Sr2Ca2MgCdP4 (Cm), +1% uniaxial strain along [100] by r²SCAN => largest Sr–ligand distance in the first coordination shell 3.239 Å, average strain perpendicular to the loading direction -0.359 %